First-principles data

Within GGA-PBEsol, a (100) film of HgZnSe2 (about 11 Å thick ({10-10} on the underlying hexagonal axes)) is found to have a theoretical band gap of 0.85 eV.
Within r²SCAN, TaAl5 (space group P6322) is found to have a wavelength (dip in reflectance) of 600 nm and a reflectance (dip in reflectance) of 54 %.
Within HSE, Ga on the Si site adjacent to Sn on the Si site in alpha-quartz silica (remark: some electrons of Ga_Si–Sn_Si(-2) may be the host's own) is found to have a net spin moment (charge -2) of 1 μB.
Within HSE, F on the Se site in Zn3SeS2 (space group Cc) is found to have a transition level above valence band (+1/-1) of 2.35 eV and a transition level below conduction band (+1/-1) of 0.63 eV.